Simulation summary

formula & symmetry & case & method & remark & result \\
\hline
C6H17NO2P2 & P-1 & - & r²SCAN+rVV10 & - & bulk over shear modulus 2.05; longitudinal sound speed 4.06 km/s; transverse sound speed 2.21 km/s; mean sound speed 2.46 km/s; Debye temperature 363 K; minimum lattice thermal conductivity 1.2 W/(m K) \\
MgFeSb6 & C2/m & - & HSE06 & - & theoretical band gap 0.00 eV \\
BaSn₂O₃ & C2/c, No. 15 & H interstitial, in the growth limit that most favours this defect & r²SCAN with HSE06 band edges & - & formation energy with Fermi level in mid gap 1.09 eV \\
Na₄Li₄HfTiO₈ & P1̄, No. 2 & - & SCAN & doubtful & mean electron effective mass 2.19 electron masses \\
SrPtAuIn₂ & P4/nmm, No. 129 & - & r2SCAN & - & mean Bader charge (Sr) 1.47 e; mean Bader charge (Pt) -1.45 e; mean Bader charge (Au) -0.94 e; mean Bader charge (In) 0.46 e \\
SrLaPd₂ & P2₁/m, No. 11 & - & r2SCAN & - & elastic constant (C44) 23.9 GPa; elastic constant (C55) 19.5 GPa; elastic constant (C66) 28.5 GPa; elastic constant (C15) -0.5 GPa; elastic constant (C25) -0.1 GPa; elastic constant (C35) -2.3 GPa \\
A-site-ordered perovskite HoCu₃Mn₄O₁₂ & - & - & r²SCAN+U & - & colour CIELAB (L*) 55; colour CIELAB (a*) 4; colour CIELAB (b*) -7; colour CIELAB (C*) 8 \\
Ba₇Br₂Cl₁₂ & P6̄, No. 174 & - & r²SCAN+rVV10 & - & vibrational free energy (50 K) 21 meV/atom; vibrational free energy (100 K) 15 meV/atom; vibrational free energy (200 K) -12 meV/atom; vibrational free energy (298 K) -50 meV/atom; vibrational free energy (600 K) -212 meV/atom; vibrational free energy (1000 K) -486 meV/atom \\